DFT results

r²SCAN+rVV10 gives P-6m2 WN(0001) on P63mc MgTe(11-20) (remark: this method failed a lab check: work of separation) an ideal work of separation of 1.80 J/m2.
r²SCAN+rVV10 predicts that Fm-3m Pd(100) deposited on Aem2 Bi₂TeO₅(100) (remark: this method failed a lab check: work of separation) has an ideal work of separation of 1.24 J/m2.
r²SCAN+rVV10 gives Fm-3m Pt(110) deposited on I-42d AgAlS₂(101) (remark: this method failed a lab check: work of separation) an ideal work of separation of 2.07 J/m2.
r²SCAN+rVV10 predicts that Cmcm Y₃Ge₄(001) deposited on Fm-3m Li₂S(111) (remark: this method failed a lab check: work of separation) has an ideal work of separation of 0.74 J/m2.
r²SCAN+rVV10 predicts that P-42₁m BaS₃(001) deposited on Fm-3m BaTe(100) has an ideal work of separation of 0.37 J/m2, a minimum distance across the interface d_min of 3.15 Å and an interface dipole barrier of 0.15 eV.
r²SCAN+rVV10 predicts that F-43m ZnS(110) deposited on C2/c SnNb₂O₆(100) has an ideal work of separation of 0.38 J/m2, a minimum distance across the interface d_min of 1.98 Å and an interface dipole barrier of 1.47 eV.
r²SCAN+rVV10 predicts that P6₃/mmc Mg(0001) deposited on Pnma SrRuO₃(100) has an ideal work of separation of 2.55 J/m2, a minimum distance across the interface d_min of 1.93 Å and a contact potential difference (CPD) of -1.07 eV.
r²SCAN+rVV10 gives Fm-3m Ca(110) deposited on P6₃/mmc MgMoN₂(10-12) (remark: this method failed a lab check: work of separation) an ideal work of separation of 1.86 J/m2.
r²SCAN+rVV10 predicts that I4/mmm In(101) deposited on F-43m CuI(110) (remark: this method failed a lab check: work of separation) has an ideal work of separation of 0.515 J/m2.
r²SCAN+rVV10 gives R-3m Pt₃Te₄(0001) deposited on Pnma YF₃(101) (remark: this method failed a lab check: work of separation) an ideal work of separation of 0.33 J/m2.
r²SCAN+rVV10 predicts that I4₁/amd Sn(101) deposited on Cmcm Zr₃AlN(001) has an ideal work of separation of 2.34 J/m2, a minimum distance across the interface d_min of 2.99 Å and a contact potential difference (CPD) of 0.653 eV.
r²SCAN+rVV10 gives I-42d AgInS₂(101) deposited on I-42d AgInSe₂(101) a work of separation W_sep of 0.99 J/m2, a closest atomic contact across the interface of 2.51 Å and an interface dipole potential step of 0.25 eV.
r²SCAN+rVV10 gives Fm-3m Pd(111) on R-3m Ba3P2O8(0001), fit 2 (remark: this method failed a lab check: work of separation) an ideal work of separation of 0.553 J/m2.
r²SCAN+rVV10 predicts that R-3m KLaTe2(0001) on R-3c Al2O3(0001) has an ideal work of separation of 0.829 J/m2, a minimum distance across the interface d_min of 2.45 Å and an interface dipole barrier of -2.10 eV.
r²SCAN+rVV10 gives F-43m TiPtGe(110) deposited on F-43m GaAs(110) an ideal work of separation of 2.48 J/m2, a minimum distance across the interface d_min of 2.50 Å and an interface dipole barrier of 0.395 eV.
r²SCAN+rVV10 gives Fm-3m Al(111) deposited on Pm-3m YAg(111) an ideal work of separation of 2.14 J/m2, a minimum distance across the interface d_min of 2.56 Å and a contact potential difference (CPD) of 0.752 eV.
r²SCAN+rVV10 predicts that R-3c AlF₃(10-14) deposited on I4/mmm Na₄OI₂(001) has an ideal work of separation of 0.35 J/m2, a minimum distance across the interface d_min of 2.19 Å and an interface dipole barrier of 1.11 eV.
r²SCAN+rVV10 gives Os(0001) on top of W₂C(101) (ζ-Fe2N type) an ideal work of separation of 4.68 J/m2, a min(W_sep, 2γ_metal) of 4.68 J/m2, a wetting angle θ of 73.4 deg and a separation between the metal and substrate slabs of 2.07 Å.
r²SCAN+rVV10 gives Fm-3m Mg₂Si(111) deposited on Fd-3m Ge(110), fit 2 an ideal work of separation of 0.964 J/m2, a minimum distance across the interface d_min of 2.48 Å and an interface dipole barrier of -1.71 eV.
r²SCAN+rVV10 gives P4/mmm TiAlN2(001) [rock salt (100)] on Fm-3m HfB12(110) an ideal work of separation of 3.25 J/m2, a minimum distance across the interface d_min of 2.18 Å and a contact potential difference (CPD) of -2.74 eV.
r²SCAN+rVV10 predicts that P42/mnm Bi2MgO6(100) on P42/mnm SnO2(100) has an ideal work of separation of 2.95 J/m2, a minimum distance across the interface d_min of 2.03 Å and an interface dipole barrier of -0.358 eV.
r²SCAN+rVV10 gives P6₃/mmc Zr(10-11) deposited on Ccce AuSn₄(001) an ideal work of separation of 2.89 J/m2, a minimum distance across the interface d_min of 2.89 Å and a contact potential difference (CPD) of -0.460 eV.
r²SCAN+rVV10 predicts that Fm-3m PbTe(100) on I4/mmm Ba2ZrO4(001) has an ideal work of separation of 0.53 J/m2, a minimum distance across the interface d_min of 2.36 Å and an interface dipole barrier of 1.98 eV.
r²SCAN+rVV10 gives P6₃/mmc Tb(10-10) deposited on R-3m NaTmS₂(10-14) (remark: this method failed a lab check: work of separation) an ideal work of separation of 1.01 J/m2.
r²SCAN+rVV10 gives P6/mmm YCu5(0001) on I41/amd YPO4(110) (remark: this method failed a lab check: work of separation) an ideal work of separation of 1.22 J/m2.
r²SCAN+rVV10 predicts that Pbam Pb₃O₄(100) deposited on F-43m BAs(110) has an ideal work of separation of 2.31 J/m2, a minimum distance across the interface d_min of 1.34 Å and an interface dipole barrier of -0.25 eV.
r²SCAN+rVV10 predicts that Fm-3m Au(110) deposited on Cmce LaOS(111), fit 2 (remark: this method failed a lab check: work of separation) has an ideal work of separation of 1.04 J/m2.
r²SCAN+rVV10 predicts that P4₂/mnm FeF₂(001) deposited on F-43m CdTe(100) has an ideal work of separation of 0.684 J/m2, a minimum distance across the interface d_min of 2.37 Å and an interface dipole barrier of -0.0575 eV.
r²SCAN+rVV10 predicts that C2/m Pt₃Si(110) deposited on Pbam Y₄C₅(110) has an ideal work of separation of 2.76 J/m2, a minimum distance across the interface d_min of 2.03 Å and a contact potential difference (CPD) of 1.83 eV.
r²SCAN+rVV10 gives Pm-3m HoMg(100) on Ia-3d Y3Al5O12(100) (remark: this method failed a lab check: work of separation) an ideal work of separation of 2.15 J/m2.
r²SCAN+rVV10 gives P6₃/mmc Zr(0001) deposited on P-3m1 BaMg₂As₂(0001) (remark: this method failed a lab check: work of separation) an ideal work of separation of 1.67 J/m2.
r²SCAN+rVV10 predicts that Cmc2₁ Sr₂Nb₂O₇(010) deposited on Fm-3m Mg₂Ge(110) has an ideal work of separation of 0.602 J/m2, a minimum distance across the interface d_min of 1.99 Å and an interface dipole barrier of -1.57 eV.